DFT results

crystal, space group, case, theory, remark, result
Nb2Pd3Se8, Pbam, point defect Ti_Nb, r2SCAN with HSE06 band edges, -, ε(0/-) − Ev 0.09 eV; Ec − ε(0/-) 0.91 eV
orthorhombic Y2TiO5, Pnma, Nb on Ti's site, DD-RSH-CAM, -, ε(+/0) − Ev 4.88 eV; Ec − ε(+/0) 2.03 eV; ε(0/-) − Ev 6.24 eV; Ec − ε(0/-) 0.67 eV
MgPSeS2, C2/m, point defect v_P, r2SCAN+rVV10 with HSE06 band edges, -, ε(+/-) − Ev 1.85 eV; Ec − ε(+/-) 1.60 eV
hexagonal lanthanum sesquioxide, P-3m1, H_i–H_i pair, r2SCAN, -, ε(2+/0) − Ev 2.26 eV; ε(0/2-) − Ev 2.95 eV
SrBe2N2, I4/mcm, interstitial H, HSE06, -, ε(+/-) − Ev 2.22 eV; Ec − ε(+/-) 0.84 eV
InGaZnO4 (indium gallium zinc oxide), P2/m, "Li_Zn–v_Ga pair, ordered alloy phase", r2SCAN, the host may rearrange around Li_Zn–v_Ga(-1); Li_Zn–v_Ga(-3) can rearrange into a lower defect; Li_Zn–v_Ga can rearrange into a lower defect, ε(-/3-) − Ev 1.02 eV
Sr2MgMoO6 (strontium magnesium molybdenum oxide), I4/m, point defect La_Sr, r2SCAN with HSE06 band edges, "further charges may be stable; Its formation energy is below zero at every Fermi level, so either the crystal takes up this defect in bulk, or a competing phase that would limit it isn't listed", ε(+/0) − Ev 3.02 eV; Ec − ε(+/0) 0.52 eV
defect chalcopyrite zinc gallium telluride, -, "point defect Te_Ga, 2c site (0, 0.5, 0.25)", HSE06, -, ε(+/0) − Ev 0.62 eV; Ec − ε(+/0) 1.18 eV; ε(0/-) − Ev 0.99 eV; Ec − ε(0/-) 0.81 eV; ε(-/2-) − Ev 1.68 eV; Ec − ε(-/2-) 0.12 eV
alpha-quartz-type GaAsO4, P3121, "Cl on O's site, site 6c at 0.1 0.7 0.79", r2SCAN with HSE06 band edges, -, ε(+/-) − Ev 4.04 eV; Ec − ε(+/-) 1.37 eV
non-crystalline Al–O (40 at.% Al and 60 at.% O), -, "Bi at the Al position, mean over sites", HSE06, this method failed its lab check; a learned potential made the glass, ε(+/0) − Ev 0.93 eV; Ec − ε(+/0) 4.53 eV; ε(0/-) − Ev 4.87 eV; Ec − ε(0/-) 0.59 eV
LaBi3Se6, P21/m, "Bi vacancy, site 2e at 0.34 0.25 0.44", r2SCAN+rVV10 with HSE06 band edges, further charges may be stable, ε(3+/+) − Ev 0.06 eV; Ec − ε(3+/+) 1.51 eV; ε(+/3-) − Ev 0.46 eV; Ec − ε(+/3-) 1.11 eV
Mg5Se4S, Immm, point defect Se_i, r2SCAN with HSE06 band edges, -, ε(2+/+) − Ev 0.02 eV; Ec − ε(2+/+) 2.68 eV; ε(+/0) − Ev 0.34 eV; Ec − ε(+/0) 2.35 eV
TbBi2O4Br, P4/mmm, Sn on Bi's site, HSE06, 4f levels left out, ε(+/0) − Ev 1.20 eV; Ec − ε(+/0) 1.07 eV; ε(0/-) − Ev 1.58 eV; Ec − ε(0/-) 0.69 eV
Y6WO12, R-3, point defect H_i, DD-RSH-CAM, -, ε(+/0) − Ev 4.15 eV; Ec − ε(+/0) 1.64 eV; ε(0/-) − Ev 5.08 eV; Ec − ε(0/-) 0.72 eV
AgSbF6 (silver(I) hexafluoroantimonate), Ia-3, point defect Ge_Sb, r2SCAN with HSE06 band edges, further charges may be stable, ε(0/-) − Ev 1.46 eV; Ec − ε(0/-) 2.27 eV
amorphous TiO2, -, "point defect Li_i, avg. over sites", HSE06, this method failed its lab check; a learned potential made the glass; the carrier often lies away from the defect, ε(+/0) − Ev 3.55 eV; Ec − ε(+/0) 0.70 eV
CaSc2TiO6, R3, "point defect N_O, site multiplicity 9, Wyckoff letter b, coordinates 0.02, 0.33, 0.12", r2SCAN with HSE06 band edges, -, ε(3+/2+) − Ev 1.70 eV; Ec − ε(3+/2+) 3.51 eV; ε(0/-) − Ev 1.96 eV; Ec − ε(0/-) 3.25 eV
brannerite-type zinc metavanadate, -, vanadium-on-Zn antisite defect, r2SCAN with HSE06 band edges, -, ε(3+/2+) − Ev 1.67 eV; Ec − ε(3+/2+) 2.15 eV; ε(2+/+) − Ev 1.97 eV; Ec − ε(2+/+) 1.84 eV; ε(+/0) − Ev 2.87 eV; Ec − ε(+/0) 0.95 eV
ZnZrNb2O8, P2, point defect Nd_Zn, r2SCAN with HSE06 band edges, further charges may be stable; 4f levels left out, ε(+/0) − Ev 4.16 eV; Ec − ε(+/0) 0.70 eV
CuHg2AlTe4, Pmn2_1, point defect Mg_Cu, r2SCAN+rVV10 with HSE06 band edges, -, ε(+/0) − Ev 1.01 eV; Ec − ε(+/0) 0.01 eV
sulvanite-type copper niobium sulfide, -, point defect Nb_Cu, DD-RSH-CAM, -, ε(2+/+) − Ev 0.23 eV; Ec − ε(2+/+) 3.00 eV; ε(+/0) − Ev 1.43 eV; Ec − ε(+/0) 1.79 eV; ε(0/-) − Ev 2.65 eV; Ec − ε(0/-) 0.58 eV
orthorhombic ZnSiN2, Pna21, N on Zn's site, DD-RSH-CAM, -, ε(2+/+) − Ev 1.27 eV; Ec − ε(2+/+) 4.22 eV; ε(+/0) − Ev 2.29 eV; Ec − ε(+/0) 3.20 eV; ε(0/-) − Ev 2.67 eV; Ec − ε(0/-) 2.82 eV
Li7TaO6, R3, "point defect Cl_O, site multiplicity 9, Wyckoff letter b, coordinates 0.06, 0.35, 0.93", HSE06, -, ε(+/0) − Ev 5.14 eV; Ec − ε(+/0) 0.95 eV
Ga2TeSe2, I4_1md, point defect Te_Ga, r2SCAN+rVV10 with HSE06 band edges, "further charges may be stable; From another starting structure this defect rearranged the whole cell, so a lower form exists, its energies are upper limits, and its levels may be wrong", ε(0/-) − Ev 1.14 eV; Ec − ε(0/-) 1.38 eV; ε(-/3-) − Ev 1.79 eV; Ec − ε(-/3-) 0.74 eV